Calculated properties

trigonal Pd₃₁Si₁₂ (space group P321); r²SCAN; g(EF): 0.40 per eV per atom
monoclinic As₂O₈SrZn₂ (space group P2₁/c), oxygen-site nitrogen, Wyckoff site 4e at 0.28, 0.63, 0.0, growth conditions giving the lowest defect formation energy; r2SCAN with HSE06 band edges; defect formation energy ΔHD,q (q = +1, EF = EV): 2.39 eV; defect formation energy ΔHD,q (q = 0, EF = EV): 3.62 eV; defect formation energy ΔHD,q (q = -1, EF = EV): 6.54 eV
Er(SeO3)F (space group P21/c); r²SCAN (remark: without LO-TO splitting); ω_max(Γ): 842 cm-1
triclinic Co₄O₈Te (space group P1̄); r2SCAN+U; total spin magnetization with SOC: 1.00 μB per formula unit